DFT results

| compound | symmetry | system | functional | remark | result |
|---|---|---|---|---|---|
| LiMgVF6 | P4_2nm | - | r²SCAN+U | - | average volume per atom 11 Å^3/atom |
| SrCuScTe2S | Cmcm | electrons | r²SCAN + spin-orbit coupling | The undoped crystal's own electrons and holes change the coefficient by 10 μV/K or more up to 10¹⁸ per cm³ at 600 K and up to 10¹⁹ at 900 K, and the second set's often at heavier doping and lower temperature too. Those values hang on the gap, and on giving electrons and holes the same relaxation time. r2SCAN usually makes a gap too narrow. HSE06 gives these bands a gap of 0.90 eV | thermoelectric power (TEP) at 900 K with doping of 1e+18 per cubic centimetre -42 μV/K; thermoelectric power (TEP) at 900 K with doping of 1e+19 per cubic centimetre -290 μV/K; thermoelectric power (TEP) at 900 K with doping of 1e+20 per cubic centimetre -199 μV/K; thermoelectric power (TEP) at 900 K with doping of 1e+21 per cubic centimetre -78 μV/K |
| rhodium (100)/monolayer molybdenum disulfide | - | - | r²SCAN+rVV10 | - | W_ad (unrelaxed) 1.901 J/m²; monolayer–substrate separation 2.174 Å; contact work function 5.201 eV; change in vacuum level upon adsorption of the 2D material -0.172 eV |
| amorphous hafnium yttrium aluminum oxynitride (Hf0.51Y0.28Al0.21O0.753N0.668) | - | - | r²SCAN+rVV10 | a learned potential made the glass; this method failed its lab check; its conductivities tend to be low | Allen-Feldman thermal conductivity at 600 K 0.894 W/mK |
| C12H13CuN3O6 | P-1 | - | r²SCAN+rVV10 | - | average atomic basin volume of nitrogen from Bader analysis 10.1 Å³; average atomic basin volume of hydrogen from Bader analysis 4.8 Å³; average atomic basin volume of copper from Bader analysis 10.4 Å³; average atomic basin volume of carbon from Bader analysis 10.1 Å³; average atomic basin volume of oxygen from Bader analysis 16.3 Å³ |
| PtGeSeS2 | C2/m | - | r²SCAN + spin-orbit coupling | The undoped crystal's own electrons and holes change the coefficient by 10 μV/K or more up to 10¹⁸ per cm³ at 900 K, and the second set's often at heavier doping and lower temperature too. Those values hang on the gap, and on giving electrons and holes the same relaxation time. r2SCAN usually makes a gap too narrow. HSE06 gives these bands a gap of 1.72 eV | undoped electrical conductivity over relaxation time at 600 K 7.8e-05 ×10¹⁸ per Ω m s; undoped electrical conductivity over relaxation time at 900 K 0.0052 ×10¹⁸ per Ω m s |
| Li2CuSi2 | I41/amd | spin-orbit: if heavy | r²SCAN with the coupling to phonons | - | r2SCAN electronic specific heat coefficient γ, including any spin-orbit correction 3.37 mJ/(mol K²) |
| Sn4GeS5 | I4 | - | r2SCAN meta-GGA | - | average electron effective mass 0.32 m_0 |
| ZrSn2S6 | P-31m | 2D sheet, 1-layer | HISS+SOC | - | surface EA 5.7 eV |
| Mg3V2O8 | Cmce | - | PET-MAD-S 1.6+D3(BJ) (machine-learned potential) | - | average volume per atom 11 Å^3/atom |
| Sr3Lu4O9 | R32 | - | r2SCAN meta-GGA | has imaginary modes | most negative vibrational frequency of the lattice -50 1/cm; ω_max 680 1/cm |
| Rh2HfGe | I4/mmm | - | r2SCAN meta-GGA | metallic, and in good metals electrons carry most of the heat | Pugh's ratio B/G 3.71; longitudinal elastic wave velocity (v_l) 4.80 km/s; sound velocity v_T (shear mode) 2.14 km/s; v_m 2.41 km/s; Debye temperature (Θ_D) 289 K; κ_min 0.82 W/mK |
| C8H18N3S3V | P2_1 | - | r²SCAN+rVV10 shifted to the HSE06 gap | - | static refractive index n(0) 1.91; high-frequency dielectric constant 3.65; refractive index at 589 nm 1.99; static electronic birefringence 0.184; Δn at 589 nm 0.205; Abbe no. 15 |
| BiN2F5 | Immm | - | G0W0+BSE | - | binding energy of the first direct exciton 3.549 eV; lowest dipole-allowed exciton energy 4.176 eV; index of refraction at 589 nm (excitons included) 1.458 |
| Fe4GaS8 | F-43m | double counting: fixed, bands: pbesol, kelvin: 600 | PBEsol+DMFT at 600 K with a fixed double counting | - | relative DMFT spectral weight of the magnetic ions at the poorer gap edge (taken as 0 for no gap or a gap set by a wide band) 0.00 % |
| (310)-oriented Mo2Be surface | I4/mcm | - | r2SCAN meta-GGA | - | work function 4.4 eV |
| Rb3Sc2Cl9 | R-3c | - | r²SCAN+rVV10 and r²SCAN | - | electron Fröhlich parameter α_e 18.7; Fröhlich coupling constant α for holes 6.88; effective longitudinal optical phonon frequency 22 meV |
| MgTa5C6 | C2/m | - | r2SCAN meta-GGA | - | number of electrons in occupied 5d states per Ta atom 3.7; number of electrons in occupied 2p states per C atom 3.5; band center ε_2p − E_F of occupied C states -4.24 eV |
| ScAu3Al2 | P4/mmm | - | r2SCAN meta-GGA | doubtful | c-axis resistivity–mean free path product 13.65 10⁻¹⁶ Ω m² |
| SrTl2O2 | R-3m | - | r²SCAN+D3(BJ) | - | elastic modulus C44 16.63 GPa; VRH Poisson's ratio 0.284 |
| spinel FeRh2S4 | - | - | r2SCAN meta-GGA | - | average volume per atom 17 Å^3/atom |
| ScMg2Zr2 | I4/mmm | - | r2SCAN meta-GGA | - | CIE L* 81; a* value 1; CIELAB b* 2; chroma C* 2 |
| CsYSnBr6 | P312 | - | r²SCAN+rVV10 | - | mass density 3.69 g/cc |
| K2Li2HfSe4 | C2/m | - | PET-OMat-S (machine-learned potential) | - | lowest Γ-point phonon frequency excluding acoustic modes (imaginary reported as negative) 43.53 1/cm |